{"formula": "GaAu5Eu", "sg": "#119", "xc": "HSE06 hybrid DFT", "theoretical band gap [eV]": 0.00}
{"formula": "ZrK2CsCl8", "sg": "#10", "xc": "HSE06 hybrid DFT", "theoretical band gap [eV]": 1.61}
{"formula": "V0.5Ti1.5O3", "sg": "C2/c", "case": "random alloy", "xc": "HSE06 hybrid DFT", "remark": "The cell didn't keep the structure that is given, since the atoms of one kind of site moved 0.10 Å together, so its values are those of a distorted form", "theoretical band gap [eV]": 1.39}
{"formula": "Pb3CaOSe3", "sg": "#123", "xc": "r2SCAN+rVV10", "theoretical band gap [eV]": 0.00}
{"formula": "NaLi4TaO5", "sg": "C2/m", "xc": "HSE06 hybrid DFT", "theoretical band gap [eV]": 5.35}
{"formula": "La2MgCa", "sg": "#99", "case": "(110) surface, 10.4 Å thin film", "xc": "HSE06 hybrid DFT", "theoretical band gap [eV]": 0.00}
{"formula": "Hf2Sc2Mg2O9", "sg": "#165", "xc": "HSE06 hybrid DFT", "theoretical band gap [eV]": 6.33}
{"formula": "PtSr2H6", "sg": "#64", "xc": "r2SCAN meta-GGA", "theoretical band gap [eV]": 1.52}